Computed values

Q: What does r²SCAN give for monoclinic B2CFe2Sc2 in C2/m, #12?
A: The number of electrons in occupied 3d states per Sc atom is 1.8, the scandium 3d band centre (filled states only, Fermi level at zero) is -2.65 eV, the number of electrons in occupied 3d states per Fe atom is 6.8, the iron 3d band centre (filled states only, Fermi level at zero) is -2.43 eV, the number of electrons in occupied 2p states per B atom is 2.6 and the boron 2p band centre (filled states only, Fermi level at zero) is -3.02 eV.